Simulation summary

crystal & symmetry & case & theory & remark & result \\
\hline
Mn2Ga2Ge & P-3m1 & - & r²SCAN+rVV10 & - & magnetization M 1.01 μB/atom \\
SiGeS4 & I41/a & - & HSE06+D3(BJ) & - & lowest zone-centre optic mode frequency (negative when imaginary) 46.83 1/cm \\
orthorhombic yttrium titanium niobium oxide Y₄Ti₂Nb₂O₁₅ & Imm2 & - & r2SCAN & - & mean atoms-in-molecules (AIM) basin volume for Y 11.9 Å^3; mean atoms-in-molecules (AIM) basin volume for Ti 7.0 Å^3; mean atoms-in-molecules (AIM) basin volume for Nb 8.8 Å^3; mean atoms-in-molecules (AIM) basin volume for O 12.4 Å^3 \\
orthorhombic lanthanum nickel titanium sulfide La₂NiTiS₅ & Cmc2₁ & - & HSE06 & - & calculated E_g^dir 1.12 eV \\
tetragonal intermetallic Ho₂CoIn₈ & P4/mmm & - & r2SCAN & - & average volume per atom 22.6 Å³ per atom \\
tetragonal WOF₄ & I4 & - & r²SCAN+rVV10 & - & high-frequency edge of the phonon DOS 1071 1/cm; maximum longitudinal phonon frequency at the Gamma point 1031 1/cm; ⟨ω_ph⟩ 350 1/cm; Debye temperature Θ_D based on the mean phonon frequency ⟨ω⟩ 672 K; width of the widest forbidden frequency range between phonon bands 278 1/cm; zero-point vibrational energy (ZPVE) 65.1 meV/atom \\
orthorhombic intermetallic Fe₂PdNi₅ & Pbam & biaxial ε_∥ = +1%, (001) plane & PBEsol & - & a-axis length 5.093 Å; lattice parameter b 10.17 Å; unit-cell parameter c 3.491 Å; calculated density 9.396 g cm⁻³; average nearest-neighbor distance 2.461 Å; shortest bond length from Fe to its first coordination sphere 2.436 Å \\
HfTaCo & Fmmm & - & r2SCAN & - & unscreened intraband plasma energy 2.75 eV; lowest principal unscreened plasma frequency 2.37 eV; lowest plasmon excitation energy 19.50 eV; LSPR quality factor −ε′/ε″ (λ = 633 nm) 0.18; fraction of incident sunlight absorbed by an opaque specimen 38 %; light transmittance τ_v of a 10 nm layer 21 % \\
tetragonal cobalt platinum silicide Co₂PtSi₂ & P4/mbm & - & r2SCAN & - & minimum cobalt–silicon bond distance d_min 2.34 Å; minimum platinum–silicon bond distance d_min 2.52 Å \\
Sr2LaPtO6 & Fm-3m & - & r2SCAN & - & Sr 4d PDOS at E_F (states/eV/Sr atom) 0.077; La 5d PDOS at E_F (states/eV/La atom) 0.030; La 4f PDOS at E_F (states/eV/La atom) 0.043; Pt 5d PDOS at E_F (states/eV/Pt atom) 1.62; O 2p PDOS at E_F (states/eV/O atom) 0.34 \\
monoclinic C₆H₁₀Cl₂Cu₂N₂O₂ & C2/c & - & r²SCAN+rVV10 & elastically unstable & C44 0.7 GPa; C55 5.3 GPa; C66 5.2 GPa; C15 -4.7 GPa; C25 2.2 GPa; C35 2.1 GPa \\
orthorhombic magnesium nickel phosphide MgNi₃P₂ & Pmc2₁ & - & a learned potential, on a structure that the potential relaxed and DFT didn't & - & equilibrium volume V_0 from ML force field relaxation only (no DFT relaxation) 12.19 Å³ per atom; energy of formation ΔE_f from a machine-learned interatomic potential at the geometry optimized with that potential rather than DFT -0.535 eV/atom; MLIP energy above competing phases (MLIP-relaxed structure, no DFT relaxation) 79 meV/atom \\
monoclinic Ag₂In₂SiS₆ (010) surface & Cc & S (out of SiS₄) termination above SiS₃ (out of SiS₄) and Ag, from the bulk band edges & HSE06 & - & surface ionization energy 6.87 eV \\
Ra2ZnBi2 & Ibam & - & r²SCAN+rVV10 & - & zinc 3d occupation number per atom 10; DOS-weighted average of E − E_VBM over occupied Zn 3d states -7.23 eV; bismuth 6s occupation number per atom 1.9; DOS-weighted average of E − E_VBM over occupied Bi 6s states -10.11 eV; bismuth 6p occupation number per atom 4.8; DOS-weighted average of E − E_VBM over occupied Bi 6p states -1.49 eV \\
monoclinic bismuth indium tin selenide Bi₃InSn₂Se₈ & C2/m & n-type carriers & r²SCAN + spin-orbit coupling & The undoped crystal's own electrons and holes change the coefficient by 10 μV/K or more up to 10¹⁹ per cm³ at 300 K, up to 10¹⁹ at 600 K and up to 10²⁰ at 900 K, and the second set's often at heavier doping and lower temperature too. Those values hang on the gap, and on giving electrons and holes the same relaxation time. r2SCAN usually makes a gap too narrow. HSE06 gives these bands a gap of 0.08 eV & thermoelectric power at 600 K and a carrier density of 1e+19 cm⁻³ -71 μV K⁻¹; thermoelectric power at 600 K and a carrier density of 1e+20 cm⁻³ -58 μV K⁻¹ \\
amorphous 61.1ZnO·20.8In₂O₃·18.1Ga₂O₃ & - & - & r²SCAN+rVV10 & a learned potential made the glass; this method failed its lab check; its conductivities tend to be low & 600 K thermal conductivity by the Allen-Feldman (AF) method 0.880 W m⁻¹ K⁻¹ \\
AgPdAsO6 & P-31c & - & r2SCAN & - & density of states effective mass for electrons 6.8 m0; N_c at 300 K 4.4e+20 per cm³; ΔE to next CB (same spin) 0.00 eV; hole mass 2.2 m0; valence band DOS mass 5.3 m0; effective density of states in the valence band at 300 K 3.1e+20 per cm³ \\
triclinic intermetallic VAu₃Al & P-1 & - & r2SCAN & - & magnitude of m_s(V) with SOC 2.04 μ_B \\
ScSbO3 & R-3 & - & vdW-DF-cx & - & average volume per atom 13.2 Å³ per atom \\
rhombohedral cesium potassium zinc antimonide Cs₂K₂ZnSb₂ & R-3m & - & LDA & - & orientationally averaged effective hole mass (harmonic average) 1.273 m0; G_H 7.27 GPa; isotropic Young's modulus in the Voigt–Reuss–Hill (VRH) scheme 18.88 GPa; C11 27.27 GPa; C12 11.78 GPa \\
orthorhombic Ba₃ThSe₅S₂ & Imm2 & S-site As (AsS) & r²SCAN+rVV10 with HSE06 band edges & - & 0–0 transition energy for electron capture starting from charge state 0 1.32 eV; Franck-Condon shift d_FC for capture of an electron by a center of charge 0 0.46 eV; average phonon energy ⟨ħω⟩ for electron trapping at a defect of charge 0 21 meV; lower limit on the Huang–Rhys factor for electron capture by a center of charge 0 22.5; classical activation energy for non-radiative electron capture by a centre of charge 0 0.40 eV; PL peak position for radiative electron capture by the 0 charge state 0.86 eV \\
rhombohedral beryllium copper phosphide BeCuP & R-3m & - & PBEsol & - & lowest zone-centre optic mode frequency (negative when imaginary) 78.81 1/cm; lattice contribution to the thermal conductivity normal to the c axis at 300 K 6.021 W m⁻¹ K⁻¹ \\
tetragonal magnesium lanthanum tin germanide Mg₂LaSnGe (100) surface & I4mm & 13.2-Å-thick slab & HSE06 & - & calculated E_gap 0.00 eV \\
amorphous InGaZnO4 & - & interstitial F, mean over sites & r2SCAN & the same calculation in HSE06 failed its lab check; a learned potential made the glass & acceptor ionization energy (−/0) 0.34 eV \\